Calculated properties

| compound | symmetry | method | result |
|---|---|---|---|
| monoclinic NaInS₂ | C2 | PET-MAD-S 1.6 (machine-learned potential) | unit cell volume 184.1 Å³; number of formula units Z 2 |
| trigonal NaAcS₂ | P3m1 | r2SCAN | unit cell volume (8 atoms) 225.2 Å³ |
| 3R-ZrCl₂ | - | HSE06+D3 | unit cell volume (hexagonal axes, Z = 3) 183.1 Å³; volume per atom 20.34 Å³ |
| cubic double perovskite Ba₂CaMoO₆ | - | r2SCAN | unit cell volume (40 atoms) 590.8 Å³ |
| Be5Hf | P6/mmm | rSCAN | unit cell volume 60.45 Å³; number of formula units Z 1 |
| orthorhombic Sc₂Nb₆AsP₃ | Amm2 | PET-OMAD-S (machine-learned potential) | unit cell volume 394.4 Å³; number of formula units Z 2 |
| tetragonal Rb₂AgVSe₄ | I4̄2m | r2SCAN+rVV10 | unit cell volume 443.4 Å³; number of formula units Z 2 |
| cubic KNaLiRhH₆ | F4̄3m | mBEEF | unit cell volume 434.7 Å³; number of atoms in the cell 40; volume per atom 10.87 Å³ |